DFT results

NiLi7 (Fm-3m) / r²SCAN / cell volume per atom: 16 A^3/atom
Tl2CdPbS4 (P4_2/mcm) / r²SCAN / D(E) averaged from about 0.4 eV below to about 0.4 eV above EF: 0.394 states/eV per atom / energy relative to the I-42m ordering: 89.41 meV per atom
Sc4NiPd (F-43m) / r²SCAN / shortest Sc–Ni distance: 2.60 Å / shortest Sc–Pd distance: 2.87 Å
tetragonal GeP (I4mm) / r²SCAN / Tc assuming an effective Coulomb repulsion μ* of 0.10: 0.48 K / Tc assuming an effective Coulomb repulsion μ* of 0.16: 0.00 K